First-principles data

With HSEsol, we obtain for γ-TiAl (P4/mmm, tetragonal) a lattice constant a of 2.790 Å and a lattice constant c of 4.087 Å. In experiments on TiAl (tetragonal P4/mmm), a = 2.831, c = 4.067 Å (phase in multiphase Ta-doped Ti-Al alloy, XRD Rietveld refinement).

Calculations on brucite Mg(OH)2 (P-3m1, trigonal) with r²SCAN+rVV10 yield a quadrupole coupling size (O) of 7.94 MHz, a highest NQR line (O) of 2.38 MHz, a field gradient Vzz (H) of 4.42 ×10²¹ V/m², a field gradient's asymmetry (H) of 0.00, a quadrupole coupling size (H) of 0.305 MHz and a highest NQR line (H) of 0.229 MHz.

With r2SCAN, we obtain for MgAg6Ga (P4/mmm) a unscreened plasma energy of free electrons of 7.42 eV, a least unscreened plasma energy over polarisations of 7.32 eV, a plasmonic quality −ε1/ε2 at 633 nm of 2.1, a sunlight absorbed by an opaque piece of 17 %, a daylight through a 10 nm film of 37 % and a width of hyperbolic range of 0.00 eV.

With r²SCAN+rVV10, we obtain for CaF2(111) (fluorite type) with a Hf(0001) overlayer (remark: this method failed a lab check: a work of adhesion's change between two substrates) a work of separation of 0.69 J/m², a work of adhesion (at most twice the metal's surface energy) of 0.69 J/m² and a contact angle of 133 degrees.

Calculations on monoclinic NaOsH2Cl8 (C2/m, monoclinic) with r²SCAN+rVV10 yield an energy above hull of 4 meV/atom, a cohesive energy of 2.99 eV/atom, a density of 3.05 g/cm³ and a formation energy with spin-orbit coupling of -0.915 eV/atom.

Calculations on melt-quenched amorphous indium tin silicon tungsten oxide (Sn/(In+Sn+Si+W) = 0.23, Si/(In+Sn+Si+W) = 0.08, W/(In+Sn+Si+W) = 0.06) with r²SCAN+rVV10 (remark: a learned potential made the glass) yield a density of 6.444 g/cm³, a Young's modulus of 103 GPa, a mean coordination of the cations of 5.55, a mean bond length of 2.086 Å and a formation energy of -1.91 eV/atom.

With r²SCAN+D4, we obtain for orthorhombic SbOF (P212121, orthorhombic) an energy of formation of -1.90 eV per atom.

Calculations on triclinic C21H16NOP (P-1, triclinic) with r²SCAN+rVV10 yield a nearest neighbours (H–N) of 1.04 Å, a nearest neighbours (C–H) of 1.08 Å, a nearest neighbours (C–O) of 1.25 Å, a nearest neighbours (C–C) of 1.36 Å, a nearest neighbours (C–N) of 1.37 Å and a nearest neighbours (C–P) of 1.83 Å.

Calculations on an isolated sheet of rhombohedral SnGeO3 (R-3, rhombohedral) (2-layer) with vdW-DF yield a surface ionization energy of 5.11 eV.

Calculations on Va_{O} in tetragonal Ag2ZnO4 (I41/a, tetragonal) with DD-RSH-CAM (remark: The perfect crystal gains by a distortion that a defect or a carrier set off in another calculation, so it is probably unstable at 0 K, and these numbers are for the undistorted form) yield a transition level above valence band (+2/+1) of 0.58 eV, a transition level below conduction band (+2/+1) of 1.95 eV, a transition level above valence band (-1/-2) of 2.14 eV and a transition level below conduction band (-1/-2) of 0.39 eV.

Calculations on Si on P's site in KSi2P3 (C2/c) (site 8f at 0.13 0.19 0.32, in the growth that favours it most) with r²SCAN with HSE06 band edges yield a formation energy with Fermi level in mid gap of 1.26 eV.

Calculations on tetragonal NaLaTi2O6 (P4/mmm, tetragonal) (biaxial ε_∥ = -1%, (100) plane) with rev-vdW-DF2 yield a computed smallest direct gap of 2.159 eV.